First-principles data

DFT-r2SCAN run on Ti3GeC2 MAX phase finished: unit cell volume (12 atoms) = 147.2 Å³
PET-MAD-S 1.6 (machine-learned potential) run on cubic Bi1 K1 O6 Zr2 [Fm-3m, No. 225] finished: cell volume = 564.9 Å³, number of atoms in the cell = 40
DFT-PBEsol run on orthorhombic Co1 Fe2 Ni4 Pd1 [Pmmm, No. 47] finished: volume of the conventional unit cell = 89.62 Å³, number of formula units Z = 1, volume per atom = 11.20 Å³
r2SCAN+U run on orthorhombic B1 Ni1 O3 [Cmcm, No. 63] finished: cell volume = 190.2 Å³, number of atoms in the cell = 20